First-principles data

Task: estimate the r2SCAN shifted to the HSE06 gap result for superhydrous phase B (Mg₁₀Si₃O₁₄(OH)₄) [Pnnm, no. 58].
Answer: refractive index n along [100] at λ = 589 nm 1.66, refractive index along the b axis at 589 nm 1.66 and RI at 589 nm (along c) 1.65

Task: estimate the r2SCAN+rVV10 result for a film of SiO₂(001) [P4₁2₁2] on SnO₂(100).
Answer: ideal work of separation 2.05 J/m2, closest atomic contact across the interface 1.67 angstrom and dipole-induced potential shift at the interface 3.73 eV

Task: estimate the r2SCAN+U result for monoclinic AgMnO₂ [C2/m, no. 12].
Answer: Ag RMS displacement per axis at 298 K 0.104 angstrom, Mn RMS displacement per axis at 298 K 0.079 angstrom and O RMS displacement per axis at 298 K 0.088 angstrom

Q: What does r2SCAN+rVV10 give for amorphous Si₂₃.₉B₁₅.₃O₄₁.₄N₁₉.₅ (remark: a learned potential made the glass)?
A: The mean Born charge of B is 2.09 e, the mean Born charge of N is -1.96 e, the mean Born charge of O is -1.71 e and the mean Born charge of Si is 3.24 e.